Crystal & Space group & Functional & Bader volume averaged over Sc sites [Å³] & Bader volume averaged over Hf sites [Å³] & Bader volume averaged over Zn sites [Å³] & Bader volume averaged over Ga sites [Å³] \\
\hline
ScHfZnGa & P4mm & DFT-r2SCAN & 11.9 & 17.1 & 20.5 & 22.6 \\